DFT results

* lanthanum scandium antimonide (LaScSb<sub>2</sub>) (R-3m, no. 166): r2SCAN+rVV10 formation enthalpy -1.29 eV atom⁻¹
* C<sub>34</sub>H<sub>24</sub>Te<sub>2</sub> (C2/c, no. 15): r2SCAN+D3(BJ) formation enthalpy 0.04 eV atom⁻¹
* Sr<sub>2</sub>BiSbSe<sub>5</sub> (Cmc2<sub>1</sub>, no. 36): r2SCAN+rVV10 formation enthalpy -1.18 eV atom⁻¹
* La<sub>2</sub>STeH<sub>2</sub> (P-3m1, no. 164): hybrid DFT (HSE06) (remark: doubtful: it includes the strain energy of another functional's geometry) formation enthalpy -1.62 eV atom⁻¹